Computed values

Within MS-PBEl, tetragonal MgLa<sub>2</sub>SiO<sub>6</sub> (I4/m, #87) is found to have a volume of the conventional unit cell (Z = 2) of 224.5 Å³.